{"formula": "Mg5S4Se", "sg": "R3m, no. 160", "xc": "DFT (PBEsol)", "unit cell volume (hexagonal axes) [Å³]": 696.7, "number of formula units Z": 3, "volume per atom [Å³]": 23.22}
{"formula": "TiO2", "sg": "I4/mmm, no. 139", "xc": "rigid-ion Morse (force field)", "unit cell volume (Z = 8) [Å³]": 580.6}
{"formula": "fluorite CdF2", "xc": "WC", "unit cell volume (12 atoms) [Å³]": 156.0, "volume per atom [Å³]": 13.00}
{"formula": "ZrHfS4", "sg": "P-3m1, no. 164", "xc": "PET-MAD-S 1.6+D3(BJ) (machine-learned potential)", "unit cell volume [Å³]": 270.4, "number of formula units Z": 2}
{"formula": "Hg3ScTh6", "sg": "P6_3mc, no. 186", "xc": "DFT (r2SCAN)", "unit cell volume [Å³]": 599.6, "number of formula units Z": 2, "volume per atom [Å³]": 29.98}
{"formula": "FeThSbN", "sg": "P4/nmm, no. 129", "xc": "DFT (r2SCAN)", "unit cell volume (8 atoms) [Å³]": 162.9}
{"formula": "KSbS2", "sg": "R-3m, no. 166", "xc": "MACE-MPA-0+D3(BJ) (machine-learned potential)", "unit cell volume (hexagonal axes) [Å³]": 309.8, "number of atoms in the cell": 12}
{"formula": "NbBa2TlO6", "sg": "R-3m, no. 166", "xc": "hybrid DFT (HSE06)", "unit cell volume (hexagonal axes) [Å³]": 939.0, "number of formula units Z": 6, "volume per atom [Å³]": 15.65}
{"formula": "Hg3BeTe4", "sg": "I-42m, no. 121", "xc": "rMS-RPBEl", "unit cell volume [Å³]": 509.5, "number of atoms in the cell": 16}
{"formula": "Pb6As2S9", "sg": "P-3, no. 147", "xc": "DFT (r2SCAN)", "unit cell volume [Å³]": 465.1, "number of atoms in the cell": 17, "volume per atom [Å³]": 27.36}
{"formula": "Sn3Y10As3", "sg": "P-62m, no. 189", "xc": "DFT (r2SCAN)", "unit cell volume [Å³]": 421.8, "number of atoms in the cell": 16, "volume per atom [Å³]": 26.36}
{"formula": "AlRbO2", "sg": "Pna2_1, no. 33", "xc": "DFT (PBE)", "unit cell volume [Å³]": 258.1, "number of atoms in the cell": 16, "volume per atom [Å³]": 16.13}
{"formula": "Al4Zr5", "sg": "P6_3/mcm, no. 193", "xc": "DFT (r2SCAN)", "unit cell volume [Å³]": 357.5, "number of atoms in the cell": 18}
{"formula": "InPt2Zr2", "sg": "P4/mbm, no. 127", "xc": "DFT (r2SCAN)", "unit cell volume [Å³]": 195.2, "number of formula units Z": 2, "volume per atom [Å³]": 19.52}
{"formula": "Zr3Mn2S8", "sg": "C2/m, no. 12", "xc": "PET-OMat-S (machine-learned potential)", "unit cell volume (26 atoms) [Å³]": 565.1}
{"formula": "AlB2-type HfB2", "xc": "DFT (LDA)", "unit cell volume (3 atoms) [Å³]": 28.58}
{"formula": "Ag2RbFrTe2", "sg": "P-3m1, no. 164", "xc": "TPSS", "unit cell volume (Z = 1) [Å³]": 224.6}
{"formula": "TaIrNiZn", "sg": "I-4m2", "xc": "DFT (r2SCAN)", "unit cell volume (Z = 2) [Å³]": 110.9}
{"formula": "ZrV2Si6", "sg": "C222", "xc": "DFT (r2SCAN)", "unit cell volume [Å³]": 250.4, "number of formula units Z": 2, "volume per atom [Å³]": 13.91}
{"formula": "MnCoSn", "sg": "Cmcm", "xc": "DFT (r2SCAN)", "unit cell volume (Z = 8) [Å³]": 371.8}
{"formula": "Lu2GeO", "sg": "P4/nmm, no. 129", "xc": "hybrid DFT (HSE06)", "unit cell volume [Å³]": 152.1, "number of atoms in the cell": 8, "volume per atom [Å³]": 19.01}
{"formula": "Al10Ga3O17", "sg": "R-3m, no. 166", "xc": "DFT (r2SCAN)", "unit cell volume (hexagonal axes, Z = 3) [Å³]": 941.4, "volume per atom [Å³]": 10.46}
{"formula": "beta-InSe", "xc": "PBEsol+D3(BJ)", "unit cell volume [Å³]": 225.0, "number of formula units Z": 4}
{"formula": "Ba2LaBiO6", "sg": "Fm-3m", "xc": "hybrid DFT (HSE06)", "unit cell volume (40 atoms) [Å³]": 684.8, "volume per atom [Å³]": 17.12}